DFT results

barium disilicate (100) [Pnma]/samarium oxysulfide (0001) [P-3m1] interface | r²SCAN+rVV10 with HSE06 band edges (remark: 4f levels left out) | valence-band offset (BaSi2O5 minus Sm2O2S) -1.31 eV | conduction-band offset (BaSi2O5 minus Sm2O2S) 1.44 eV
Sc2In2GaN5 [R-3m, No. 166] | r²SCAN (remark: doubtful) | harmonic average of the effective mass of holes over crystal directions 0.669 m0